Simulation summary

Crystal & Space group & Method & Unit-cell volume [Å³] & Number of formula units Z \\
\hline
PdLiH & P4/mmm & PBEsol & 29.22 & 1 \\